When the (001) surface of Mg5Zn7O12 (space group Pm) is calculated with r²SCAN+rVV10 (remark: about 0.5 eV less on a face of like energy), the VBM depth below vacuum (semi-local functional) is 6.60 eV and the surface electron affinity (semilocal DFT) is 4.25 eV.